At the r2SCAN+rVV10 level, orthorhombic KGdHgS3 (No. 63) shows an atomic volume of 25.7 Å³ per atom.
At the rVV10 level, triclinic C12H4Sb2Se2 (No. 2) shows an atomic volume of 13.9 Å³ per atom.